DFT results

Crystal; Symmetry; Functional; Result
tetragonal indium monotelluride; I4/mcm, #140; HSE06; "unit cell volume 528.7 Å³; number of atoms in the cell 16; volume per atom 33.04 Å³"
AlCaGaO4; Imma, #74; HSE06; unit cell volume (28 atoms) 313.6 Å³
ordered NaTa0.5Nb0.5O3; R-3, #148; PBEsol; unit cell volume (hexagonal axes, 30 atoms) 355.8 Å³
CHf6N2; P-31m, #162; r²SCAN; unit cell volume (9 atoms) 140.2 Å³
Au2CoPd; P4/mmm, #123; EAM (force field); unit cell volume (4 atoms) 59.64 Å³
MgO2Zn; P-4m2, #115; PET-OMAD-S (machine-learned potential); "unit cell volume 47.46 Å³; number of formula units Z 1"
A15 GaMo3; -; PBE; unit cell volume (Z = 2) 122.3 Å³
CuGa2LiTe4; I-4, #82; r²SCAN+rVV10; "unit cell volume 447.4 Å³; number of formula units Z 2; volume per atom 27.96 Å³"
aluminum arsenate; I-4, #82; r²SCAN; "unit cell volume 195.6 Å³; number of formula units Z 2"
Nb6GaC4; Cmcm; r²SCAN; "unit cell volume 571.1 Å³; number of atoms in the cell 44"
LuAcSe3; Pnma; r²SCAN+rVV10; "unit cell volume 569.6 Å³; number of formula units Z 4; volume per atom 28.48 Å³"
orthorhombic germanium monosulfide; Pnma, #62; r²SCAN; "unit cell volume 176.9 Å³; number of formula units Z 4; volume per atom 22.11 Å³"
HfNi5; Cmmm; PBEsol; "unit cell volume 141.3 Å³; number of formula units Z 2; volume per atom 11.78 Å³"
ordered Ti0.5Zr0.5Ge0.5Si1.5; C222, #21; PET-OMat-S (machine-learned potential); unit cell volume (24 atoms) 383.8 Å³
AgLiNi4Zr4; P4/mbm, #127; SOGGA; unit cell volume (20 atoms) 320.0 Å³
HfTa2Si2; P4/mbm; r²SCAN; "unit cell volume 162.2 Å³; number of atoms in the cell 10"
PdV2; P4/nmm, #129; PET-OMat-S (machine-learned potential); unit cell volume (6 atoms) 84.55 Å³
CsNC; Amm2; r²SCAN+D4; unit cell volume (6 atoms) 151.4 Å³
AlGa2Hf6; P-62m, #189; r²SCAN; unit cell volume (Z = 1) 179.9 Å³
AuCu3Pt2; P4/mmm, #123; optPBE-vdW; unit cell volume (6 atoms) 86.33 Å³
BiPbPd2; Cm, #8; r²SCAN; "unit cell volume 338.7 Å³; number of formula units Z 4; volume per atom 21.17 Å³"
MnFe; Pm-3m; PBEsol; "unit cell volume 21.30 Å³; number of atoms in the cell 2"
O9Si2SnZn3; C2, #5; HSE06; "unit cell volume 428.7 Å³; number of atoms in the cell 30"
zinc phosphate; P-1, #2; r²SCAN; unit cell volume (Z = 1) 145.3 Å³